First-principles data

[optB88-vdW] orthorhombic BiCa2Sb2 in Immm: cell volume V = 314.7 Å³, number of formula units Z = 2, volume per atom = 31.47 Å³
[GGA-PBEsol] BaSr4N2S2 in C2/m: cell volume V = 454.6 Å³, number of atoms in the cell = 18
[HSE] Ir2PbGe in P-6m2: cell volume V = 73.50 Å³, number of formula units Z = 1
[DFT-LDA] Se in C2/m: cell volume V = 425.5 Å³, number of atoms in the cell = 16
[MACE-MPA-0 (machine-learned potential)] monoclinic CuCo in C2/m: cell volume V (Z = 4) = 91.66 Å³
[SevenNet-0 (machine-learned potential)] monoclinic Ni2PtCoSi4 in Pm: cell volume V = 102.7 Å³, number of atoms in the cell = 8
[GGA-PBE] tetragonal In2PN in P-4m2: cell volume V = 83.35 Å³, number of atoms in the cell = 4
[PET-MAD-S 1.6+D3(BJ) (machine-learned potential)] orthorhombic CH3Cl3Sn in Pnma: cell volume V = 617.8 Å³, number of atoms in the cell = 32
[PBE+D3] tetragonal HgLi2SiTe4 in I-42m: cell volume V (Z = 2) = 477.4 Å³
[HSE] Pb5Cu2Se6 in P4mm: cell volume V (13 atoms) = 354.9 Å³, volume per atom = 27.30 Å³
[r²SCAN] monoclinic AlFe in Cm: cell volume V = 155.0 Å³, number of atoms in the cell = 12
[GGA-PBEsol] tetragonal CoTa3HfZr in I4/mmm: cell volume V (Z = 4) = 419.0 Å³
[r²SCAN] rhombohedral Zn3N2 in R-3c: cell volume V (hexagonal axes, Z = 6) = 339.2 Å³, volume per atom = 11.31 Å³
[HSE] rhombohedral BiSrCdAsO6 in R3: cell volume V (hexagonal axes, 30 atoms) = 392.2 Å³
[HSE] Ag2CdGeS4 in I-42m: cell volume V = 372.1 Å³, number of atoms in the cell = 16
[MS1] tetragonal LaNaK2F6 in P4/mbm: cell volume V = 371.9 Å³, number of formula units Z = 2, volume per atom = 18.59 Å³